First-principles data

F2 Nb1 Te1 in P4/mmm, No. 123; PBEsol; conventional cell volume (4 atoms) 87.93 Å³
rock-salt cadmium(II) selenide; PBE; unit cell volume 189.4 Å³; number of formula units Z 4
Pd1 Rh1 Zn2 in P4/mmm, No. 123; PBEsol; unit cell volume (Z = 1) 53.42 Å³
Li2 Mn2 O5 in P-1, No. 2; r2SCAN; unit cell volume 162.4 Å³; number of atoms in the cell 18; volume per atom 9.020 Å³
B4 Ni1 in R-3m, No. 166; r2SCAN; unit cell volume (hexagonal axes, 15 atoms) 109.0 Å³
alpha-VIr in Cmmm, No. 65; r2SCAN; unit cell volume (Z = 4) 108.7 Å³
Ge1 Sn1 in P-3m1, No. 164; LDA; unit cell volume 111.0 Å³; number of formula units Z 2
Fe2 Y3 Zn1 in P4/mmm, No. 123; r2SCAN; unit-cell volume 130.5 Å³; number of atoms in the cell 6; volume per atom 21.75 Å³
cubic potassium chlorostannate; r2SCAN; conventional cell volume 999.4 Å³; number of atoms in the cell 36; volume per atom 27.76 Å³
Li2 O6 Ta1 V1 in R3, No. 146; PET-OMAD-S (machine-learned potential); unit cell volume (hexagonal axes, 30 atoms) 296.7 Å³; volume per atom 9.889 Å³
As1 I1 Se1 in P21/c, No. 14; r2SCAN+rVV10; unit cell volume 360.6 Å³; number of atoms in the cell 12; volume per atom 30.05 Å³
Ga1 H1 Sc1 in Cmcm, No. 63; r2SCAN; unit cell volume (12 atoms) 159.6 Å³
I1 Pd1 Pt1 Sb1 in P3m1, No. 156; PBE (remark: doubtful: it relaxed to a cell whose proportions differ from the given one's by over 8%); cell volume V (Z = 1) 91.99 Å³
BaMo2N4 in P6322; PBEsol; cell volume (14 atoms) 244.0 Å³; volume per atom 17.43 Å³
S1 Sn5 Te4 in R3m, No. 160; r2SCAN; unit cell volume (hexagonal axes) 936.0 Å³; number of atoms in the cell 30; volume per atom 31.20 Å³
Al4 As5 Ga1 in Cm, No. 8; r2SCAN; volume of the conventional unit cell 457.0 Å³; number of formula units Z 2
Al2 Si1 Ti1 in I-4m2, No. 119; r2SCAN; unit cell volume 116.7 Å³; number of atoms in the cell 8; volume per atom 14.59 Å³
Al1 Ga2 Lu1 O6 in Cm, No. 8; r2SCAN; unit-cell volume (Z = 2) 227.6 Å³; volume per atom 11.38 Å³
Co1 Fe1 Ni1 Pt1 in P4mm, No. 99; PET-OMat-S (machine-learned potential); unit cell volume (Z = 1) 49.90 Å³
zinc-blende indium monoarsenide; PET-MAD-S 1.6 (machine-learned potential); cell volume V 227.3 Å³; number of formula units Z 4; volume per atom 28.41 Å³
CrSi in P213; LDA; unit cell volume 92.00 Å³; number of atoms in the cell 8; volume per atom 11.50 Å³
Al3 N1 P1 Sb1 in P3m1, No. 156; MACE-MPA-0 (machine-learned potential); conventional cell volume 115.4 Å³; number of atoms in the cell 6
As1 Mn2 P1 Pb2 in Pmm2, No. 25; PBE; unit cell volume 126.4 Å³; number of formula units Z 1
As1 Ga1 P2 Sb2 in P3m1, No. 156; PBE (remark: doubtful: it relaxed to a cell whose proportions differ from the given one's by over 8%); unit cell volume (Z = 1) 183.4 Å³